protoenstatite (magnesium metasilicate); r²SCAN; total magnetic moment: 0.00 μB/formula unit
F4NiOTl4 (P4/nmm, tetragonal); r²SCAN+U; total magnetic moment: 0.00 μB/formula unit
RhSbS (P213); r²SCAN+rVV10; total magnetic moment: 0.00 μB/formula unit
FeO9ReSr3V (P6_3mc, hexagonal); r²SCAN; total magnetic moment: 0.00 μB/formula unit
Co6SrY12 (Im-3, cubic); r²SCAN; total magnetic moment: 1.58 μB/formula unit
CoNi3Se4 (P-43m, cubic); r²SCAN; total magnetic moment: 1.51 μB/formula unit
chalcopyrite As2MgSn (I-42d, tetragonal); r²SCAN; total magnetic moment: 0.00 μB/formula unit
Cd2CoMn (P4/mmm, tetragonal); HSE (remark: another spin order may be lower); total magnetic moment: 6.12 μB/formula unit
Pt6TaV (P4/mmm, tetragonal); r²SCAN; total magnetic moment: 2.14 μB/formula unit
NaO5V2 (Pmmn, orthorhombic); r²SCAN0 (remark: in its own antiferromagnetic order); total magnetic moment: 0.00 μB/formula unit
Fe5ScTa4 (P4/mmm, tetragonal); TPSS (remark: other calculations of this phase find no net moment); total magnetic moment: 2.97 μB/formula unit
Be2CuGaS4 (I-42m, tetragonal); HSE; total magnetic moment: 0.00 μB/formula unit